First-principles data

Crystal, Symmetry, Theory, Remark, Highest Γ-point phonon frequency [cm^-1]
Sr₆Ru₃O₁₄, "P3, no. 143", DFT (r2SCAN), without LO-TO splitting, 805